Simulation summary

At the hybrid DFT (HSE06) level, Cu2ZnGeTe4 (I-42m) shows a conventional cell volume (16 atoms) of 440.0 Å³ and a volume per atom of 27.50 Å³.
According to DFT (r2SCAN), Ba3Pd2Cd2 intermetallic (Immm) has a conventional cell volume of 455.6 Å³ and a number of formula units Z of 2.
At the PET-OMAD-S+D3(BJ) (machine-learned potential) level, SnZnO2 (tin zinc oxide) (P4mm) shows a conventional cell volume of 60.14 Å³ and a number of atoms in the cell of 4.
At the DFT-PBE level, ErFe5Sn intermetallic (Pnma) shows a conventional cell volume (Z = 4) of 417.8 Å³.
According to PBE+D3(BJ), GaBNP (P-6m2) has a conventional cell volume (Z = 1) of 61.80 Å³.
According to DFT-PBEsol, Ba3ZrTi2O9 (barium zirconium titanium oxide) (Amm2) has a conventional cell volume (30 atoms) of 396.9 Å³ and a volume per atom of 13.23 Å³.
According to DFT (r2SCAN), Y3Cu2Ga intermetallic (P-3m1) has a conventional cell volume (12 atoms) of 258.6 Å³.
At the DFT-PBEsol level, Cu2NiAl3 intermetallic (P4/mmm) shows a conventional cell volume (6 atoms) of 74.71 Å³ and a volume per atom of 12.45 Å³.
According to PET-OMAD-S (machine-learned potential), HfPd2 intermetallic (I4/mmm) has a conventional cell volume (6 atoms) of 98.92 Å³.
According to PET-MAD-S 1.6+D3(BJ) (machine-learned potential), HfZr3S8 (Pm) has a conventional cell volume (12 atoms) of 274.3 Å³ and a volume per atom of 22.86 Å³.
According to MACE-MPA-0 (machine-learned potential), RuNi intermetallic (R-3m) has a conventional cell volume (hexagonal axes) of 75.55 Å³ and a number of formula units Z of 3.
At the hybrid DFT (HSE06) level, Zn3BeSe4 (zinc beryllium selenide) (P-43m) shows a conventional cell volume (Z = 1) of 172.0 Å³.
According to DFT-PBEsol, MgPd3In2 (P6/mmm) has a conventional cell volume of 117.7 Å³, a number of atoms in the cell of 6 and a volume per atom of 19.61 Å³.
According to DFT-PBEsol, CsAcS2 (cesium actinium sulfide) (P63/mmc) has a conventional cell volume (Z = 2) of 269.6 Å³.
According to r²SCAN+rVV10, FeIn2O4(OH) (P3m1) has a conventional cell volume (9 atoms) of 101.3 Å³.
According to PET-OMAD-S (machine-learned potential), defect chalcopyrite ZnAl2Se4 has a conventional cell volume (Z = 2) of 329.4 Å³.
At the DFT (r2SCAN) level, TiVRh (P2/c) shows a conventional cell volume (Z = 8) of 344.6 Å³.
According to DFT (r2SCAN), Zr4Fe3RuGe4 (zirconium iron ruthenium germanide) (P-42m) has a conventional cell volume of 198.2 Å³ and a number of atoms in the cell of 12.
According to DFT-PBEsol, HfZrSi2O8 (Pmm2) has a conventional cell volume of 132.4 Å³, a number of formula units Z of 1 and a volume per atom of 11.03 Å³.
At the MACE-MPA-0 (machine-learned potential) level, Ca4Pt2FeNiN2 (I4/mmm) shows a conventional cell volume (20 atoms) of 351.2 Å³.
At the DFT-PBEsol level, Pb4SeS3 (Pm-3m) shows a conventional cell volume of 211.9 Å³ and a number of formula units Z of 1.
According to hybrid DFT (HSE06), PtB (platinum boride) (C2/m) has a conventional cell volume (Z = 4) of 91.78 Å³.
At the DFT (r2SCAN) level, BaMn4O8 (barium manganese oxide) (I4/m) shows a conventional cell volume (26 atoms) of 283.7 Å³.
At the r²SCAN+rVV10 level, Ag3InF6 (silver indium fluoride) (P-31c) shows a conventional cell volume (Z = 2) of 288.8 Å³.
According to DFT (LDA), Ca2NF (P-3m1) has a conventional cell volume (4 atoms) of 58.47 Å³.
According to DFT-PBEsol, NbPt2 intermetallic (Immm) has a conventional cell volume of 93.23 Å³, a number of formula units Z of 2 and a volume per atom of 15.54 Å³.
According to DFT-PBEsol, K2SrZn2S4 (potassium strontium zinc sulfide) (C2/m) has a conventional cell volume of 444.0 Å³ and a number of formula units Z of 2.
According to rev-vdW-DF2, P4S3 (R-3m) has a conventional cell volume (hexagonal axes) of 761.3 Å³ and a number of atoms in the cell of 42.
According to DFT (r2SCAN), BiInO4 (bismuth indium oxide) (P2/c) has a conventional cell volume (12 atoms) of 156.7 Å³ and a volume per atom of 13.06 Å³.
At the DFT-PBE level, Cd2HgTe3 (cadmium mercury telluride) (C2221) shows a conventional cell volume (Z = 4) of 874.7 Å³.
At the DFT (r2SCAN) level, Co2Al9 intermetallic (P21/c) shows a conventional cell volume (Z = 2) of 323.2 Å³ and a volume per atom of 14.69 Å³.
At the EAM (force field) level, Pt6Cu5Al (Cmmm) (remark: doubtful: it relaxed to a cell whose proportions differ from the given one's by over 8%) shows a conventional cell volume (Z = 2) of 316.6 Å³.